a (0001)-oriented Zr6O surface in P-31m (top layer half a layer of O, then 3 Zr) was studied in DFT (r2SCAN), where its surface energy per unit area equals 1.7 J m-2.

Within DFT (r2SCAN), CaNiGa2 in Cmcm is found to have a r.m.s. amplitude of vibration of calcium parallel to the a axis at 298 K of 0.103 Å, an RMS atomic displacement (Ca, b axis, 298 K) of 0.092 Å, a √⟨u_c²⟩ of Ca at 298 K of 0.099 Å, a r.m.s. amplitude of vibration of nickel parallel to the a axis at 298 K of 0.079 Å, an RMS atomic displacement (Ni, b axis, 298 K) of 0.093 Å and a √⟨u_c²⟩ of Ni at 298 K of 0.086 Å.

tetragonal Hf3Ge(100)/rhombohedral La4Ti3O12(10-14) was studied in r²SCAN+rVV10, where its smallest cross-interface atomic separation equals 1.97 Å and its interface dipole equals 0.82 eV.

Within DFT (r2SCAN), La3Ni2Si3 in Cmcm is found to have a 11 component of the elastic stiffness tensor in Voigt notation of 138 GPa, a 12 component of the elastic stiffness tensor in Voigt notation of 58.6 GPa, a 13 component of the elastic stiffness tensor in Voigt notation of 52.6 GPa, a 22 component of the elastic stiffness tensor in Voigt notation of 126 GPa, a 23 component of the elastic stiffness tensor in Voigt notation of 52.2 GPa and a 33 component of the elastic stiffness tensor in Voigt notation of 136 GPa.